| formula | space group | functional | computed layer band gap [eV] |
|---|---|---|---|
| SbSe2 | No. 12 | HSE06 | 1.69 |
| C8H5KO4 | No. 29 | HSE06 | 4.82 |